Computed values

With r2SCAN+rVV10 shifted to the HSE06 gap, we obtain for K3Bi2InS6 in C2/m a n_∞ of 2.60, an electronic dielectric constant of 6.76, an index of refraction at 589 nm of 2.84, an optical anisotropy Δn in the long-wavelength limit of 0.229, a refractive-index anisotropy at 589 nm of 0.320 and a threshold energy for direct absorption of 1 per micrometer of 3.00 eV. Calculations on Rb2LiVCl6 (rubidium lithium vanadium chloride) in C2/m, monoclinic with r2SCAN+U+rVV10 shifted to the HSE06 gap yield a n_∞ of 1.74, an electronic dielectric constant of 3.02, an index of refraction at 589 nm of 1.77, an optical anisotropy Δn in the long-wavelength limit of 0.019, a refractive-index anisotropy at 589 nm of 0.023 and an Abbe number of 30. Calculations on Li5Cr2V3O10 (lithium chromium vanadium oxide) in P-1, triclinic with r2SCAN+U shifted to the HSE06 gap yield a n_∞ of 2.09, an electronic dielectric constant of 4.35, an index of refraction at 589 nm of 2.17, an optical anisotropy Δn in the long-wavelength limit of 0.082, a refractive-index anisotropy at 589 nm of 0.121 and an Abbe number of 11. Calculations on Ca4O3(OH)2 in P-3m1, trigonal with r2SCAN+rVV10 shifted to the HSE06 gap yield a n_∞ of 1.75, an electronic dielectric constant of 3.05, an index of refraction at 589 nm of 1.77, an optical anisotropy Δn in the long-wavelength limit of 0.011, a refractive-index anisotropy at 589 nm of 0.013 and an Abbe number of 46. Calculations on Rb2SeS3 in C2/c with r2SCAN+rVV10 shifted to the HSE06 gap yield a n_∞ of 2.56, an electronic dielectric constant of 6.54, an optical anisotropy Δn in the long-wavelength limit of 1.234, a refractive-index anisotropy at 589 nm of 0.678, a threshold energy for direct absorption of 1 per micrometer of 1.84 eV and a computed E_onset − E_g of 0.09 eV. Calculations on Na2AlBr5 (sodium aluminum bromide) in Cmcm, orthorhombic with r2SCAN+rVV10 shifted to the HSE06 gap yield a n_∞ of 1.76, an electronic dielectric constant of 3.09, an index of refraction at 589 nm of 1.80, an optical anisotropy Δn in the long-wavelength limit of 0.020, a refractive-index anisotropy at 589 nm of 0.023 and an Abbe number of 29. Calculations on C12H8N2O4S2 in C2/c, monoclinic with r2SCAN+rVV10 shifted to the HSE06 gap yield a n_∞ of 1.97, an electronic dielectric constant of 3.90, an index of refraction at 589 nm of 2.12, an optical anisotropy Δn in the long-wavelength limit of 0.452, a refractive-index anisotropy at 589 nm of 0.578 and an Abbe number of 7.1. Calculations on KIr(PO4)2 in C2/m, monoclinic with r2SCAN shifted to the HSE06 gap yield a n_∞ of 2.31, an electronic dielectric constant of 5.35, an index of refraction at 589 nm of 3.06, an optical anisotropy Δn in the long-wavelength limit of 0.527, a refractive-index anisotropy at 589 nm of 2.396 and a threshold energy for direct absorption of 1 per micrometer of 1.55 eV.